Computed values

crystal  space group  functional  result
monoclinic Mg11CdZn12O24  Pm  r2SCAN+rVV10  unit cell volume 569.8 Å³; number of formula units Z 1
CdHgZnSe3  P3m1  PBEsol+D3(BJ)  conventional cell volume (6 atoms) 153.5 Å³
rhombohedral MgCd4S2Se3  R3m  vdW-DF3-opt1  conventional cell volume (hexagonal axes) 798.0 Å³; number of formula units Z 3; volume per atom 26.60 Å³
orthorhombic HfTi2Pt  Ama2  DFT (PBEsol)  conventional cell volume (Z = 4) 266.8 Å³
rhombohedral La2CuAl6Si4  R-3m  DFT (r2SCAN)  unit cell volume (hexagonal axes, Z = 3) 792.1 Å³; volume per atom 20.31 Å³
ThCr2Si2-type ScCo2Si2  -  DFT (r2SCAN)  unit-cell volume 133.7 Å³; number of formula units Z 2
triclinic Tm4Y2S9  P-1  DFT (r2SCAN)  conventional cell volume (15 atoms) 371.1 Å³
monoclinic Pd4AgGa  C2/m  DFT (r2SCAN)  unit cell volume 182.0 Å³; number of atoms in the cell 12; volume per atom 15.17 Å³